crystal  space group  method  electron effective mass m* [m0]
CrIrO6Sr  P312, No. 149  DFT (r2SCAN)  3.30